DFT results

1. Sc3ZnO (space group Pm-3m): r2SCAN+rVV10 unit-cell volume (5 atoms) 81.38 Å³
2. CeIrSb (space group P3m1): r²SCAN cell volume (Z = 1) 69.66 Å³
3. ZrWMo4N6 (space group P3m1): r²SCAN cell volume (Z = 1) 124.4 Å³
4. Ta3NbS8 (space group Immm): HSE unit cell volume 480.8 Å³, number of formula units Z 2
5. FeAlO3 (space group C2/m): r2SCAN+U volume of the conventional unit cell (Z = 4) 208.2 Å³
6. MgGeSn2O6 (space group R3): GGA-PBE cell volume (hexagonal axes) 380.9 Å³, number of formula units Z 3, volume per atom 12.70 Å³
7. La2Pt3Si (space group Pmc21): revTPSS unit-cell volume (Z = 2) 247.4 Å³
8. Rh2InSb (space group Pmn21): r²SCAN unit cell volume 150.0 Å³, number of formula units Z 2